Simulation summary

1. GaVO4 (space group P3121): r2SCAN static k value 7
2. matlockite-type BaFCl (space group P4/nmm), +3.6% shear strain between [001] and [110]: r2SCAN static k value 8
3. CuBaB2O5 (space group C2): LDA static k value 9 [experiment: static permittivity = 7.3 (ceramic, microwave frequency)]
4. Al6Ca4O12Te (space group I-43m): r2SCAN static k value 8